Simulation summary

Zr2Sn (space group I4/mcm); LDA; average volume per atom 22 A^3/atom
NiP3 (space group Im-3); r2SCAN; unscreened Drude plasma energy 2.66 eV; solar absorptance of an opaque sample 50 %; luminous transmittance T_lum for a 10 nm thin film 18 %; mean imaginary dielectric constant ε₂ due to interband transitions at wavelengths of 800 to 2500 nm 24
Au8Cu2Sc (space group C2/m); r2SCAN; Sc 3d orbital occupancy per atom 1.9; scandium 3d band centre (filled states only, Fermi level at zero) -3.04 eV; Cu 3d orbital occupancy per atom 9.8; copper 3d band centre (filled states only, Fermi level at zero) -2.33 eV; Au 5d orbital occupancy per atom 9.7; gold 5d band centre (filled states only, Fermi level at zero) -4.68 eV
CaGaIrSr (space group R3m); r²SCAN+rVV10; spectral position of the reflectivity minimum 620 nm; reflectivity at the bottom of the spectral dip 39 %
Na2PdS2 (space group Cmc2_1); r2SCAN; maximum phonon frequency 348 1/cm; highest LO phonon frequency at Γ 348 1/cm; mean vibrational frequency 184 1/cm; ΘD from the first moment of the phonon DOS 353 K; widest phononic band gap 0 1/cm; zero-point vibrational energy 34.2 meV atom⁻¹
Ge2Pd3Y (space group C2/m); r2SCAN; density of electronic states at εF 0.45 per eV per atom
MgAg3Au4 (space group I4/mmm); r2SCAN; C11 146 GPa; C12 101 GPa; C13 110 GPa; C33 150 GPa; C44 45.8 GPa; C66 29.8 GPa
I4_1/a BaAu2O4(110) with a Fm-3m silver(111) overlayer; r²SCAN+rVV10 (remark: this method failed a lab check: work of separation); work of separation 1.35 J/m2